Simulation summary

r²SCAN+rVV10 predicts that Bi2AlTe2BrCl4 (space group C2/c) has a formation energy relative to the convex hull of 2 meV per atom, a cohesive energy of 3.18 eV atom⁻¹, a density ρ of 5.13 g/cm³ and an energy of formation including the spin-orbit interaction of -1.077 eV atom⁻¹.
r²SCAN+rVV10 gives CdP2(110) [Pna21]/Cu2SnS3(010) [Cc] an ideal work of separation of 0.915 J/m², a minimum distance across the interface d_min of 2.14 angstrom and an interface dipole potential step ΔV of -1.13 eV.
HSE predicts that substitutional niobium on the zirconium site (Nb_{Zr}) in ZrF4 (space group No. 14) has an ε(+1/0) − Ev of 4.92 eV and a donor ionization energy (+1/0) of 2.92 eV.
MACE-MPA-0 (machine-learned potential) gives In3Ti3AlAs7 (space group No. 160) a c44 of 5.97 GPa, a ν (Hill average) of 0.419, a vL (polycrystal) of 3.517 km s⁻¹, a S-wave velocity of the polycrystalline material of 1.311 km s⁻¹ and a ΘD (elastic) of 150.5 K.